Simulation summary

Within DFT (r2SCAN), ZnNi<sub>2</sub>Sc [P4/mmm, no. 123] is found to have a calculated band-gap energy of 0.0 eV.
Within r2SCAN+rVV10, glassy (SiO<sub>2</sub>)<sub>0.675</sub>(B<sub>2</sub>O<sub>3</sub>)<sub>0.238</sub>(Al<sub>2</sub>O<sub>3</sub>)<sub>0.086</sub> (remark: a learned potential made the glass; the cells have voids; this method failed its lab check; its conductivities tend to be low) is found to have an Allen-Feldman thermal conductivity at 600 K of 1.02 W m-1 K-1.
Within TPSS, C<sub>20</sub>H<sub>16</sub> [P-1, no. 2] (at a pressure of 3 GPa) (remark: doubtful) is found to have a reciprocal of the direction-averaged inverse hole effective mass of 2.474 m₀.
Within DFT (r2SCAN), Ca<sub>4</sub>SiO<sub>6</sub> [R-3c, no. 167] is found to have a cell volume per atom of 12 Å³ per atom.